First-principles data

At the DFT-r2SCAN level, ZnAgSr (P6̄m2) shows a daylight transmission at 10 nm thickness of 41 %, a width of the hyperbolic frequency range of 0.00 eV and an absorptive part ε2 of the interband dielectric function averaged from 800 to 2500 nm of 20.
According to DFT-r2SCAN, Y₄LaS₆ (Cmcm) has a daylight transmission at 10 nm thickness of 78 %, a width of the hyperbolic frequency range of 0.49 eV and an absorptive part ε2 of the interband dielectric function averaged from 800 to 2500 nm of 9.5.
According to DFT-r2SCAN, Sr2MgAg2 (P4/mbm) has a daylight transmission at 10 nm thickness of 52 %, a width of the hyperbolic frequency range of 0.00 eV and an absorptive part ε2 of the interband dielectric function averaged from 800 to 2500 nm of 33.
According to DFT-r2SCAN, Y₅Ca₃S₈ (R3̄m) has a daylight transmission at 10 nm thickness of 87 %, a width of the hyperbolic frequency range of 0.00 eV and an absorptive part ε2 of the interband dielectric function averaged from 800 to 2500 nm of 9.3.
According to DFT-r2SCAN, Ga₂ZnCuLi₄ (P4̄m2) has a daylight transmission at 10 nm thickness of 70 %, a width of the hyperbolic frequency range of 0.00 eV and an absorptive part ε2 of the interband dielectric function averaged from 800 to 2500 nm of 18.
According to DFT-r2SCAN, Cu5Te2Se2 (C2/m) has a daylight transmission at 10 nm thickness of 74 %, a width of the hyperbolic frequency range of 0.09 eV and an absorptive part ε2 of the interband dielectric function averaged from 800 to 2500 nm of 22.
At the DFT-r2SCAN level, rhombohedral CaC₆ shows a daylight transmission at 10 nm thickness of 76 %, a width of the hyperbolic frequency range of 0.94 eV and an absorptive part ε2 of the interband dielectric function averaged from 800 to 2500 nm of 6.4.
According to DFT-r2SCAN, Hg (elemental mercury) (Cmmm) has a daylight transmission at 10 nm thickness of 17 %, a width of the hyperbolic frequency range of 0.17 eV and an absorptive part ε2 of the interband dielectric function averaged from 800 to 2500 nm of 0.01.